Calculated properties

[HSE06] monoclinic F6H2Rh in C2/c: maximum absolute local magnetic moment on Rh (atomic-sphere integration) = 0.54 μB, maximum absolute local magnetic moment on F (atomic-sphere integration) = 0.12 μB
[r²SCAN+rVV10] orthorhombic BiTi2Zr in Cmcm: width of the energy window where the principal components of Re ε differ in sign = 0.00 eV, C* value in CIELAB colour space = 3, color coordinate L* = 77.2, a* value = 1, colour coordinate b* = 3, minimum plasma energy over polarizations = 1.63 eV
[r²SCAN+rVV10] monoclinic NH4Au(SCN)2 in C2/c: N–H nearest-neighbor distance = 1.02 angstrom, C–N nearest-neighbor distance = 1.17 angstrom, C–S nearest-neighbor distance = 1.65 angstrom, Au–S nearest-neighbor distance = 2.31 angstrom
[G0W0@r²SCAN] BiAsSe3 in Pnma, against: water: calculated G0W0 band gap = 0.90 eV